With r2SCAN, we obtain for V3Rh6Ga in P21/m a formation energy of -0.47 eV/atom. Calculations on Zr5GeSb3 in P63/mcm with r2SCAN (remark: metallic, and in good metals electrons carry most of the heat) yield an electronic thermal conductivity by Wiedemann Franz at 300 K of 13 W/(m K), a bulk over shear modulus of 1.72, a longitudinal sound speed of 5.26 km/s, a transverse sound speed of 3.01 km/s, a mean sound speed of 3.34 km/s, a Debye temperature of 359 K and a minimum lattice thermal conductivity of 0.82 W/(m K). Calculations on CrS in P63/mmc with r²SCAN+SOC (remark: not the ground state) yield a density of states within about 0.2 eV of the Fermi level of 0.493 states/eV per atom, a largest spin moment on one atom of 3.007 μB and a largest orbital moment on one atom, in size of 0.011 μB. In experiments on CrS (monoclinic, C2/c), the ordered moment is 3.4 μB (for Cr, neutron diffraction). Calculations on Zn₃S₂Se in R3m (+3% equibiaxial strain in (0001)) with r2SCAN yield a volume of 21.5 Å³/atom. With r2SCAN, we obtain for Ba₃In₂MoO₉ in P-3m1 (remark: has imaginary modes) a most imaginary phonon frequency of -62 cm-1 and a highest phonon frequency of 790 cm-1. Calculations on PtSeS on PbI2 with r²SCAN+rVV10 yield a binding energy of 10.69 meV/Å², a spacing of 3.551 Å and an interface dipole of 0.118 eV. With PBEsol, we obtain for akimotoite (MgSiO3) in R-3 a density of 3.77 g/cm³ and an energy above competing phases of 58 meV/atom. In the lab, MgSiO3 (R-3) shows a density of 3.8 g/cm³ (akimotoite). Calculations on Mn₃O₄ (manganomanganic oxide) in I4₁/amd with B3LYP yield a theoretical least direct gap of 3.21 eV. With r2SCAN, we obtain for Ca₃PtGe₃ in C2/m a states at the Fermi level per eV per atom of its element (Ca 3d) of 0.20, a states at the Fermi level per eV per atom of its element (Pt 5d) of 0.26, a states at the Fermi level per eV per atom of its element (Ge 4s) of 0.016 and a states at the Fermi level per eV per atom of its element (Ge 4p) of 0.28. With r²SCAN+rVV10, we obtain for C₁₄H₁₄CdN₄S₂ in P2₁/c a distance to the next valence band of 0.00 eV. Calculations on a (001)-oriented surface of Ca₂Fe₃IrGe₄ in P1 with r2SCAN yield a work function of 2.39 eV. Calculations on La₂ZnVO₆ in P2₁/c with r²SCAN+U yield a shear modulus of 69.1 GPa, a Young's modulus of 182 GPa, a Poisson ratio of 0.31, a density of 6.69 g/cm³, a hydrostatic bulk modulus of 161 GPa and a universal anisotropy index of 0.15.